First-principles data

Formula, Symmetry, Functional, Remark, Result
MgMnIn4S8, R3m, HSE06 hybrid DFT, -, ion-clamped dielectric constant 6.06; refractive index n 2.46; double refraction 0.044; electronic zero-frequency reflectivity R(0) 0.178; electronic polarisability 46.9 Å³ per formula unit
SrMn3C4O12, R32, r²SCAN+U and HSE06, has imaginary modes, ion-clamped dielectric constant 2.86; refractive index n 1.69; double refraction 0.188; electronic zero-frequency reflectivity R(0) 0.066; electronic polarisability 20.9 Å³ per formula unit; maximum polar-mode LO frequency ωLO 1592 cm^-1
CuLi3O3, P42/mnm, r2SCAN meta-GGA, -, ion-clamped dielectric constant 4.51; phonon contribution to the static permittivity 9.25; refractive index n 2.12; double refraction 0.569; electronic zero-frequency reflectivity R(0) 0.129; electronic polarisability 8.59 Å³ per formula unit
ScNiTeO6, P42nm, r²SCAN+U and HSE06, -, ion-clamped dielectric constant 5.24; phonon contribution to the static permittivity 8.01; refractive index n 2.29; double refraction 0.365; electronic zero-frequency reflectivity R(0) 0.154; electronic polarisability 13.9 Å³ per formula unit
CsN2H5, Pnma, r2SCAN meta-GGA, -, ion-clamped dielectric constant 2.67; refractive index n 1.63; double refraction 0.111; electronic zero-frequency reflectivity R(0) 0.058; electronic polarisability 8.28 Å³ per formula unit; maximum polar-mode LO frequency ωLO 3490 cm^-1
silver aluminate, P63/mmc, r2SCAN meta-GGA, -, ion-clamped dielectric constant 5.31; phonon contribution to the static permittivity 4.72; refractive index n 2.30; double refraction 0.099; electronic zero-frequency reflectivity R(0) 0.156; electronic polarisability 6.20 Å³ per formula unit
inverse spinel nickel gallate, Imma, HSE06 hybrid DFT, -, ion-clamped dielectric constant 3.90; refractive index n 1.97; double refraction 0.016; electronic zero-frequency reflectivity R(0) 0.107; electronic polarisability 8.28 Å³ per formula unit
beta-copper pyrophosphate, -, HSE06 hybrid DFT, -, ion-clamped dielectric constant 3.10; refractive index n 1.76; double refraction 0.153; electronic zero-frequency reflectivity R(0) 0.076; electronic polarisability 11.9 Å³ per formula unit